Calculations on substitutional nitrogen on the oxygen site in LaPdSbO6 (P312) with r²SCAN with HSE06 band edges yield a full width at half maximum of the emission band at room temperature for hole capture at charge -1 of 0.53 eV. With DFT-HSE06, we obtain for substitutional arsenic on the nitrogen site in WN2 (Fd-3m) (substituted fraction x = 1/16) a calculated largest spacing between adjacent energy levels near the Fermi level of 0.429 eV and a calculated energy gap between occupied and unoccupied states of 0.429 eV. Calculations on RbNaMgBr3Cl (Pmc21) (temperature: 300) with Boltzmann equation in PET-MAD, on a structure that the potential relaxed and DFT didn't yield an isotropic average of the lattice thermal conductivity κl at room temperature from MLP-based BTE calculations of 0.67 W/(m K), a lattice thermal conductivity along the most conductive direction at room temperature from the Boltzmann transport equation with a machine-learned potential of 1.08 W/(m K), a lattice thermal conductivity along the least conductive direction at room temperature (BTE, machine-learned potential) of 0.46 W/(m K), a κL,max/κL,min at room temperature (MLIP, BTE) of 2.38, a κL,avg (300 K, isotopically pure, BTE, MLIP) of 0.67 W/(m K) and a MLIP-predicted mean relative line width of the phonon modes at room temperature from the Peierls-Boltzmann equation of 6.60 %. Calculations on a-As20Sb38Te42 with r²SCAN with HSE06's shift (remark: a learned potential made the glass; this method failed a lab check: Tauc gap, between like materials) yield a calculated optical band gap Eg from the Tauc plot of 0.609 eV. With MACE-MPA-0 (machine-learned potential), we obtain for a neutral gallium monovacancy (next to 4 As) in Ga2Al3PAs4 (Imm2) (30-atom simulation cell, with respect to the elemental phases) a defect formation energy of 3.04 eV. Calculations on AuAg8 (I4/mmm) (+1% biaxial strain in the (001) plane) with EAM (force field) yield a strain energy of 0.790 meV per atom and an average in-plane normal stress (+ tensile, − compressive) of 0.716 GPa. With DFT-r2SCAN, we obtain for Ba3Ir2O9 (P6_3/mmc) a bulk modulus K of 82 GPa. Calculations on Ta5Mo2 (I4/mmm) with DFT-PBEsol yield a lowest Γ-point phonon frequency excluding acoustic modes (imaginary reported as negative) of 50.29 cm-1. With DFT-r2SCAN, we obtain for LaY2Rh2 (Cmcm) an imaginary part of the dielectric constant due to interband transitions at 0.5 eV of 46, an imaginary part of the dielectric constant due to interband transitions at 0.75 eV of 35, an imaginary part of the dielectric constant due to interband transitions at 1 eV of 26, an imaginary part of the dielectric constant due to interband transitions at 1.25 eV of 22, an imaginary part of the dielectric constant due to interband transitions at 1.5 eV of 22 and an imaginary part of the dielectric constant due to interband transitions at 2 eV of 19. Calculations on substitutional zinc on the silicon site in 24R-SiC with the study of a defect (r²SCAN, against HSE06's band edges) yield a defect formation energy (DFE) with EF at the center of the band gap, under defect-favoring growth conditions of 3.69 eV. With DFT-HSE06, we obtain for Y4ScSb5 (I4/m) a calculated band gap with SOC of 0.00 eV. Calculations on NaSrNbVO6 (Fdd2) with DFT-r2SCAN yield a mass per unit volume of 4.90 g/cc and a cohesive energy (E_coh) of 5.97 eV/atom. With HSE06+SOC, we obtain for positive charge carriers (holes) in ScAuSi (P-6m2) an absolute Seebeck coefficient S(T = 900 K) at doping level N = 1e+18 cm⁻³ of 5 uV/K, an absolute Seebeck coefficient S(T = 900 K) at doping level N = 1e+19 cm⁻³ of 5 uV/K, an absolute Seebeck coefficient S(T = 900 K) at doping level N = 1e+20 cm⁻³ of 10 uV/K and an absolute Seebeck coefficient S(T = 900 K) at doping level N = 1e+21 cm⁻³ of 22 uV/K. Calculations on SrScSi4N7 (P6_3mc) with DFT-r2SCAN yield a per-atom electron population of the occupied Sc(3d) states of 1.3, a DOS-weighted average of E − E_VBM over occupied Sc 3d states of -3.02 eV, a per-atom electron population of the occupied Si(3p) states of 1.1, a DOS-weighted average of E − E_VBM over occupied Si 3p states of -5.10 eV, a per-atom electron population of the occupied N(2p) states of 4.5 and a DOS-weighted average of E − E_VBM over occupied N 2p states of -3.45 eV. Calculations on Sc5Co2AuIn2 (P4/mbm) with DFT-r2SCAN yield a total magnetic moment per atom of 0.00 μ_B/atom. Calculations on Si2H4O2SSe (Pc) with HSE06+D3 yield a smallest first-neighbour distance of silicon of 1.462 angstrom and a first-shell Si bond distance (max.) of 1.474 angstrom.